Computed values

- Li4CoIrO6 [C2]: r2SCAN+U energy of formation -1.7 eV/atom
- HgH [Fddd]: r2SCAN+rVV10 states at the Fermi level per eV per atom of its element (Hg 5d) 0.002, states at the Fermi level per eV per atom of its element (H 1s) 0.002
- tetragonal Ca2RhN2 [I4/mmm]: r2SCAN log moment slope with log volume -0.51, hydrostatic bulk modulus 89.3 GPa
- C5H11N13O7 [P-1]: r2SCAN+rVV10 nearest neighbours (H–O) 0.97 Å, nearest neighbours (H–N) 1.01 Å, nearest neighbours (O–N) 1.24 Å, nearest neighbours (C–N) 1.30 Å
- cubic Sr12Pd6Bi [Im-3]: r2SCAN states at Fermi level with spin-orbit coupling 0.57 per eV per atom
- orthorhombic BaAuScSe3 [Cmcm]: r2SCAN+rVV10 shifted to the HSE06 gap theoretical onset above band gap 0.17 eV, onset of direct absorption at 10 per μm 2.71 eV, direct absorption at 589 nm 1.8 per μm, efficiency of an ideal solar cell 0.5 μm thick by direct absorption 21.8 %
- tetragonal In3Te [P4/mmm]: r2SCAN+rVV10 states at the Fermi level per eV per atom of its element (In 5s) 0.088, states at the Fermi level per eV per atom of its element (In 5p) 0.22, states at the Fermi level per eV per atom of its element (Te 5s) 0.017, states at the Fermi level per eV per atom of its element (Te 5p) 0.22
- orthorhombic BaPdGe2 [Pmmn]: r2SCAN, from the optical spectrum plasma energy of the free electrons 4.02 eV
- triclinic LiV3O6 [P1]: HSE06 sizes of the largest moments within atomic spheres (V) 1.48 μB
- hexagonal V2CS [P6_3/mmc]: r2SCAN (remark: metallic, and in good metals electrons carry most of the heat) bulk over shear modulus 1.54, longitudinal sound speed 7.61 km/s, transverse sound speed 4.49 km/s, mean sound speed 4.98 km/s, Debye temperature 661 K, minimum lattice thermal conductivity 1.8 W/(m K)
- monoclinic Fe2F5·2H2O [C2/c]: r2SCAN+U rms displacement at 298 K (Fe, a) 0.086 Å, rms displacement at 298 K (Fe, b) 0.099 Å, rms displacement at 298 K (Fe, c) 0.083 Å, rms displacement at 298 K (O, a) 0.185 Å, rms displacement at 298 K (O, b) 0.115 Å, rms displacement at 298 K (O, c) 0.131 Å
- orthorhombic Rb2PtAs2 [Cmcm], (110) surface, Rb-terminated, with As and Rb beneath: r2SCAN+rVV10 (remark: The ionisation energy lies outside the usual range, so it may be wrong) outer atoms move out from slab middle (Rb) -0.21 Å
- MgPtIn, (110)-oriented film, about 11 Å thick, with Pb for the outermost In: HISS+SOC work function 4.2 eV
- orthorhombic Y3RhIr2In2Ge [Amm2]: r2SCAN states at the Fermi level per eV per atom of its element (Y 4d) 0.63, states at the Fermi level per eV per atom of its element (Rh 4d) 0.47, states at the Fermi level per eV per atom of its element (Ir 5d) 0.43, states at the Fermi level per eV per atom of its element (In 5s) 0.042, states at the Fermi level per eV per atom of its element (In 5p) 0.60, states at the Fermi level per eV per atom of its element (Ge 4s) 0.034
- RbScO2 [P63/mmc], at 300 K: r2SCAN lattice thermal conductivity 9.0 W/(m K), isotopically pure lattice thermal conductivity 9.0 W/(m K), lattice thermal conductivity in 100 nm grains 6.4 W/(m K), lattice thermal diffusivity 3.8 mm²/s, isochoric heat capacity 2.38 MJ/(m³ K), heat capacity weighted anharmonic linewidth percent of frequency 2.4
- tetragonal NaIn3P2Te2 [P-4m2]: r2SCAN lowest optical phonon at the zone centre (negative if imaginary) 25.63 cm⁻¹
- trigonal GeO2(10-11) deposited on tetragonal BaSe3(001): r2SCAN+rVV10 shortest distance across 2.30 Å
- CaY4Sb4Te [I4/m]: r2SCAN density 5.51 g/cm³, energy above competing phases 39 meV/atom, cohesive energy 4.57 eV/atom, states at Fermi level 0.07 per eV per atom
- orthorhombic Ba2Bi3 [Immm]: r2SCAN+rVV10 bulk modulus 37 GPa
- Ga(010) on a 4H-structured SiC(11−20) substrate: r2SCAN+rVV10 (remark: this method failed its lab check) work of separation 2.37 J/m², work of adhesion (at most twice the metal's surface energy) 2.37 J/m²; vs expt.: Ga on SiC: work of adhesion 0.35 J/m² (1073 K, liquid metal)
- triclinic C11H10CuN4O5 [P-1]: r2SCAN+rVV10 theoretical band gap 1.8 eV
- Mg3CdTe4 [P-43m], Nd on Cd's site: r2SCAN+rVV10 with HSE06 band edges (remark: further charges may be stable) zero phonon line (hole capture at charge 0) 2.49 eV, relaxation energy (hole capture at charge 0) 0.20 eV, mean phonon energy (hole capture at charge 0) 28 meV, lower bound on the Huang Rhys factor (hole capture at charge 0) 7.2, classical barrier to nonradiative capture (hole capture at charge 0) 6.53 eV, emission peak if radiative (hole capture at charge 0) 2.29 eV
- Y5Ge2Sb [I4/mcm]: r2SCAN plasma frequency 1.80 eV, rms Fermi velocity 2.27 ×10⁵ m/s, resistivity times mean free path 37.4 ×10⁻¹⁶ Ω m², lowest plasma frequency 1.64 eV, highest plasma frequency 2.09 eV, resistivity times mean free path along best axis 29.2 ×10⁻¹⁶ Ω m²
- NpCl3 [P63/m], +1.5% uniaxial strain along [0001]: AM05+U net moment 1.0 μB/atom